Simulation summary

Na2CoP (sodium cobalt phosphide) in P4/nmm, #129 was studied in r²SCAN, where its density equals 2.52 g/cm^3, its ΔE vs. competing phases equals 73 meV atom⁻¹, its cohesive energy E_c equals 2.92 eV/atom and its DOS at E_F equals 0.45 per eV per atom.

Within r²SCAN, KY3Zn4Te2 in R-3m is found to have a density of 5.22 g/cm^3, a ΔE vs. competing phases of 35 meV atom⁻¹, a cohesive energy E_c of 3.27 eV/atom and a DOS at E_F of 0.36 per eV per atom.

RuSb (ruthenium antimonide) in P63/mmc, #194 was studied in r²SCAN, where its density equals 9.74 g/cm^3, its ΔE vs. competing phases equals 127 meV atom⁻¹, its cohesive energy E_c equals 4.51 eV/atom and its DOS at E_F equals 0.57 per eV per atom.

Within r2SCAN+U, LaCrTeO6 in P312 is found to have a density of 5.70 g/cm^3 and a ΔE vs. competing phases of -33 meV atom⁻¹.